Computed values

formula  symmetry  system  theory  remark  highest Γ-point phonon frequency [1/cm]
monoclinic La₂MgVO₆  P2₁/c  -  r²SCAN+U  without LO-TO splitting  720
tetragonal SrLa₄ON₄  I4/m  -  DFT (r2SCAN)  has imaginary modes; without LO-TO splitting  403
L12 PdCu₃  Pm3̄m  under 4.5 GPa  PET-MAD-S 1.6 (machine-learned potential)  without LO-TO splitting  256
KGaPH  P3m1  -  DFT (r2SCAN)  without LO-TO splitting  1619
monoclinic Ba₂AgAuO₄  C2/m  applied [100]–[001] shear of +2.25%  hybrid DFT (HSE06)  without LO-TO splitting  574
NbPt2Al  Fm-3m  -  DFT-PBEsol  without LO-TO splitting  241
orthorhombic SrHfO₃  Cmcm  under biaxial strain of -1.5% in the (001) plane  DFT (r2SCAN)  without LO-TO splitting  744
monoclinic C₄H₄O₄N₂  P2₁/c  -  r²SCAN+rVV10  without LO-TO splitting  3229